First-principles data

compound & space group & case & theory & result & measured \\
\hline
chalcopyrite ZGP & #122 & biaxially strained by -1% in the (110) plane & revM06 & computed VBM–CBM gap 3.19 eV & unstrained ZnGeP2 (chalcopyrite, I-42d): band gap 2.2 eV (298 K) \\
orthorhombic TiGe2 (010)/cubic HfB12 (111) & - & - & r2SCAN+rVV10 & closest atomic contact across the interface 2.17 Å; contact potential difference V_CPD -1.44 eV & - \\